Simulation summary

Formula  Space group  Case  Theory  Remark  Formation energy [eV]
tristrontium dibismuthide  No. 167  neutral xenon in an interstitial position (Xe_i), supercell size: 30 atoms, chemical potential limit: Bi-rich  DFT-LDA  doubtful: it includes the strain energy of another functional's geometry  0.92
Zn2Cr3GaSe8  No. 166  neutral zinc vacancy defect (Vac_Zn), 28 atoms per supercell, pure elements as reference  r²SCAN+rVV10  not the ground state; doubtful: it includes the strain energy of another functional's geometry  2.65